Simulation summary

derived from AMSET without the carriers' screening of phonons (r2SCAN's bands fitted to HSE06's, with spin-orbit coupling), and from the phonons' Boltzmann equation (r2SCAN+rVV10) predicts that BiInS$_{3}$ (space group P2$_{1}$/m) has a maximum n-type thermoelectric figure of merit at 600 K (κ$_{L}$ scaled from 300 K) of 0.18.